DFT results

r2SCAN meta-GGA predicts that CSeTi$_3$ [Cmcm, #63] has a mean ε2 of the transitions between bands from 800 to 2500 nm of 46.1, a mean absorption of a small sphere in water from 700 to 1350 nm of 5.19 μm² per μm³ and a mean absorption of a small sphere in water from 400 to 700 nm of 17.8 μm² per μm³.